Calculated properties

Formula & Space group & Theory & Result \\
\hline
In4S3 & Pnnm & r2SCAN and r2SCAN+rVV10 & highest polar LO phonon frequency 299 1/cm \\
Y2Rh4SnGe3 & P-4m2 & r2SCAN & bare Drude plasma energy 4.17 eV; minimum unscreened plasma energy over polarizations 3.47 eV; energy of the lowest-lying plasmon 16.60 eV; Q_LSP (−ε′/ε″) at 633 nm 0.26; percentage of solar radiation absorbed by an opaque slab 42 %; VLT (10 nm film) 33 % \\